DFT results

A neutral vacancy on the barium sublattice (V_Ba) (18-fold site) in Ba3Cu3Si2 (R-3m) (relative to the pure elements, supercell of 32 atoms) was studied in PBEsol, where its formation energy equals 1.12 eV. Within r2SCAN, a neutral vacancy on the silicon sublattice (V_Si) in gittinsite (CaZrSi2O7) (Si-rich chemical potentials) is found to have a formation energy of 13.64 eV.